Calculated properties

GaIn2SiS3 (space group P-3m1, No. 164) | r2SCAN with independent particles and HSE06's gap | polarization anisotropy of the absorption onset: 1.34 eV | high-frequency dielectric constant ε∞ in the independent-particle approximation: 7.17 | theoretical maximum solar cell efficiency for a film 500 nm thick: 23.5 % | optical absorption coefficient α at 589 nm: 1.65 per μm